Computed values

AlBN₂ (R3m, rhombohedral) was studied in PBEsol on HSE06 bands+SOC, where its basal-plane hole mobility at 300 K equals 52.08 cm2/V·s, its μh along c at 300 K equals 11.19 cm2/V·s, its μp (∥ strained plane, avg., 300 K) equals 52.08 cm2/V·s and its hole mobility μh normal to the plane of strain at 300 K equals 11.19 cm2/V·s.

As measured, InN (P63mc) has a hole mobility of 30 cm²/(V s) (wurtzite, 300 K). Within PBEsol on HSE06 bands+SOC, wurtzite indium nitride is found to have a basal-plane hole mobility at 300 K of 56.92 cm2/V·s, a μh along c at 300 K of 42.40 cm2/V·s, a μp (∥ strained plane, avg., 300 K) of 56.92 cm2/V·s and a hole mobility μh normal to the plane of strain at 300 K of 42.40 cm2/V·s.

Within PBEsol on HSE06 bands+SOC, Zn2SSe (P3m1) is found to have a basal-plane hole mobility at 300 K of 101.7 cm2/V·s, a μh along c at 300 K of 27.59 cm2/V·s, a μp (∥ strained plane, avg., 300 K) of 101.7 cm2/V·s and a hole mobility μh normal to the plane of strain at 300 K of 27.59 cm2/V·s.